Simulation summary

Li2TlGaTe4 (lithium thallium gallium telluride) (I-4) (ε_[001] = -2%, uniaxial) was studied in PBEsol, where its lowest Γ-point phonon frequency excluding acoustic modes (imaginary reported as negative) equals 34.59 1/cm. Within r2SCAN, silver metagermanate (Ag2GeO3) (Cmc2_1) is found to have an average on-site force constant of Ag of 65 N/m, an average on-site force constant of Ge of 540 N/m and an average on-site force constant of O of 226 N/m. Within r2SCAN, the (110) surface of InGeTaO6 (P42nm) is found to have a VBM depth below vacuum of 7.32 eV. Within r2SCAN, BaAg2CuV2O8 (P-1) is found to have a formation energy relative to the convex hull of 13 meV/atom, an E_coh of 5.11 eV per atom and a density of 5.62 g/cm³. Within r2SCAN, FeCoB (iron cobalt boride) (Pnma) is found to have a V_zz(Fe) of 1.70 ×10²¹ V/m², an EFG asymmetry parameter η at the Fe site of 0.54, a V_zz(Co) of 2.22 ×10²¹ V/m², an EFG asymmetry parameter η at the Co site of 0.26, a size of the Co NMR quadrupolar coupling C_Q of 22.5 MHz and a position of the highest-frequency peak in the cobalt NQR spectrum of 4.80 MHz. dilithium peroxide (Li2O2) (Cmce) was studied in r²SCAN shifted to the HSE06 gap, where its static refractive index n(0) equals 1.59, its ε_inf equals 2.54, its real refractive index (589 nm) equals 1.61, its static electronic birefringence equals 0.173, its Δn(589 nm) equals 0.181 and its V-number equals 63. A neutral Te-on-In antisite (6-fold site) in a sheet of BiIn3Te6 (bismuth indium telluride) (vs. pure elements, 40 atoms/cell) was studied in PET-MAD-S 1.6 (machine-learned potential), where its E_f equals 1.56 eV. Mg3VS4 (magnesium vanadium sulfide) (P6_3/mmc) was studied in r²SCAN+rVV10 (remark: without scattering by spins), where its phononic thermal conductivity κ_ph parallel to the crystallographic a axis at 300 K from the BTE at the r2SCAN level equals 6.82 W/mK, its κ_lat,b (300 K, BTE, r2SCAN) equals 6.82 W/mK, its κ_L along c at 300 K (r2SCAN-BTE) equals 9.98 W/mK, its κ_L (avg., isotopically pure, 300 K, r2SCAN-BTE) equals 8.13 W/mK and its lattice contribution to the thermal conductivity at 300 K, maximized over direction (Boltzmann equation, r2SCAN functional) equals 9.98 W/mK. A Cu vacancy defect in stannite-type Cu2CdSiTe4 (under the most favorable growth conditions for the defect) was studied in r²SCAN+rVV10 with HSE06 band edges, where its formation energy in the 0 charge state with the Fermi level at the valence band maximum equals 0.48 eV and its formation energy in the -1 charge state with the Fermi level at the valence band maximum equals 0.52 eV. A neutral Sn vacancy defect in Ag-In-Sn compound Ag5InSn (P4/mmm) (vs. pure elements, 28 atoms/cell) was studied in PET-OMAD-S (machine-learned potential), where its E_f equals 1.45 eV. the Sr-Pd-Ag compound Sr2Pd3Ag (R-3m) was studied in r2SCAN, where its phonon energy at 50% accumulation of the 77 K electrical resistivity equals 10 meV. Within Boltzmann equation in the hybrid HSE06, Ba2CuWO6 (C2/m) (temperature: 300) is found to have a mean phonon Γ/ω (HSE06, 300 K) of 4.1 % and an off-diagonal fraction κ_OD/κ_L at 300 K from phonon Boltzmann transport at the HSE06 level of 25.97 %. Within r²SCAN+rVV10 shifted to the HSE06 gap, CuInTeS (Cc) is found to have a principal refractive index at 589 nm (axis inclined 7° to c) of 3.45, a refractive index n_b at 589 nm of 3.55 and a n(589 nm) nearly ⊥ bc of 3.63. Within r2SCAN, metascolecite (CaAl2Si3O10·2H2O) is found to have an E_f of -2.61 eV per atom. Within r2SCAN, B3 Ca5 F1 O9 (Cm) is found to have a G of 37 GPa and an elastic modulus of 97 GPa. Hf3Rh4Si4 (hafnium rhodium silicide) (Immm) was studied in r2SCAN, where its ε_2^inter(0.5 eV) equals 37, its ε_2^inter(0.75 eV) equals 22, its ε_2^inter(1 eV) equals 15, its ε_2^inter(1.25 eV) equals 22, its ε_2^inter(1.5 eV) equals 23 and its ε_2^inter(2 eV) equals 21.